crystal & symmetry & theory & remark & net moment [μB/formula unit] \\
\hline
IrSi3 & P63mc & BEEF-vdW & - & 0.00 \\
tetragonal Sc2CoAg & #123 & DFT-PBEsol & doubtful & 0.37 \\
AgCrTiS4 & Imma & DFT-r2SCAN & other calculations of this phase find no net moment & 3.00 \\
CrB-type strontium monosilicide & #63 & DFT-r2SCAN & - & 0.00 \\
monoclinic ThSb3N & #11 & r2SCAN+rVV10 & - & 0.00 \\
monoclinic MgRu2Te5 & #14 & r2SCAN+rVV10 & - & 0.00 \\
tetragonal Co3Ni & #139 & TM & - & 5.70 \\
tetragonal PrCoSi3 & #107 & DFT-PBE & 4f moments left out & 0.00 \\
rhombohedral BaFeSb2O6 & #146 & HSE12s & another spin order may be lower & 4.0 \\
Ca2MnBiO6 & C2/m & WC & other calculations of this phase find no net moment & 2.93 \\
L12 PtAu3 & #221 & DFT-r2SCAN & - & 0.00 \\
triclinic Tm2YScO6 & #2 & DFT-PBE & 4f moments left out & 0.00 \\
monoclinic HgCdO2 & #12 & r2SCAN+rVV10 & - & 0.00 \\
rhombohedral Ca6ZnCoTi2O12 & #155 & DFT (LDA) & another spin order may be lower & 3.00 \\
Mn2FeO3 & C2/m & r2SCAN+U & - & 0.00 \\
monoclinic AlIrCl6 & #15 & r2SCAN+rVV10 & - & 0.00 \\
orthorhombic Ca2MgIr2 & #71 & DFT-r2SCAN & the magnetic order is undecided & 0.54 \\
tetragonal Tl2CoPdF6 & #123 & r2SCANh & - & 0.00 \\
cubic Sr3V5O12 & #230 & r2SCAN+U & - & 7.0 \\
monoclinic OsPS & #14 & DFT-r2SCAN & - & 0.00 \\
trigonal Mg6Zr4As5Se5 & #164 & r2SCAN+rVV10 & - & 0.00 \\
cubic silver indium ditelluride & #225 & DFT-r2SCAN & - & 0.00 \\
orthorhombic ThVN3 & #46 & DFT-r2SCAN & - & 0.00 \\
monoclinic Co5Cu2 & #12 & DFT-r2SCAN & another spin order may be lower & 9.14 \\
cubic Mn2CrSi & #225 & DFT-r2SCAN & - & 3.90 \\
YNi2B2C & I4/mmm & vdW-DF2 & - & 0.00 \\
tetragonal PtPd3Ni4 & #139 & TM & - & 4.42 \\
monoclinic CsYW2O8 & #15 & DFT-r2SCAN & - & 0.00 \\
Li2ZrP2 & P-3m1 & HSE06+D3 & - & 0.00 \\
orthorhombic NaAuIn2 & #63 & DFT-r2SCAN & - & 0.00 \\
GdNiSb2 & P4/nmm & DFT-PBEsol & other calculations of this phase find no net moment & 7.01 \\
La18Mn8GaSb36 & C2 & DFT-r2SCAN & the magnetic order is undecided & 37.08 \\